Cu2GeO3 (space group Cc); r²SCAN; electron density of states mass 0.73 m_e; effective density of conduction states at 300 K 1.6e+19 per cm³; distance to the next conduction band 3.09 eV; hole mass 4.2 m_e; hole density of states mass 7.5 m_e; effective density of valence states at 300 K 5.1e+20 per cm³